DFT results

[PET-OMat-S (machine-learned potential)] Ge3C in R3m: cell volume (hexagonal axes, 12 atoms) = 211.5 Å³, volume per atom = 17.62 Å³
[r2SCAN] Cs2SeI6 in No. 225: unit cell volume = 1590 Å³, number of formula units Z = 4, volume per atom = 44.17 Å³
[PET-OMAD-S+D3(BJ) (machine-learned potential)] In6Al2Sb5PAs2 in No. 44: cell volume = 936.2 Å³, number of formula units Z = 2, volume per atom = 29.26 Å³
[HISS] Nb-W compound Nb2W in No. 139: unit cell volume = 102.4 Å³, number of atoms in the cell = 6